DFT results

SrRuN (space group P42/mmc), double counting: following, bands: pbesol, kelvin: 600 | PBEsol+DMFT at 600 K | relative DMFT spectral weight of the magnetic ions at the poorer gap edge (taken as 0 for no gap or a gap set by a wide band) 0.00 %
yttrium silver selenide (YAgSe2) (space group P212121, orthorhombic) | r²SCAN+SOC | intrinsic Seebeck coefficient at 900 K with DOS scattering 643 uV/K
Ca3ScAl8 (space group R3m), (01-12) surface, ending in half a plane of Ca over 2 Al and, on the other side, ending in half a plane of Ca over 6 Al | r2SCAN | average surface formation energy 1.07 J/m2 | isotropic part of the mean tensile surface stress 1.5 N/m
Sn0.619Zr0.381O2 (space group P42/mnm, tetragonal), random mixed crystal | r2SCAN | mixing energy 18.6 meV/atom | interaction parameter of mixing Ω_mix 0.236 eV per shared site | density 6.26 g/cc | relative volume of mixing ΔV_mix/V_Vegard 0.2 %